Computed values

Crystal, Symmetry, Method, Ionisation energy I of the free-standing layer [eV], Single-layer electron affinity [eV], Layer thickness between outermost atomic planes [angstrom], Repeat distance per layer in the bulk [angstrom], min. interlayer contact length [angstrom]
Sb3O2F5, P2/c, r²SCAN+rVV10, 7.10, 2.66, 7.92, 5.85, 2.69
KLiPbS2, C2/m, r²SCAN+rVV10, 4.75, 2.13, 5.89, 7.33, 3.51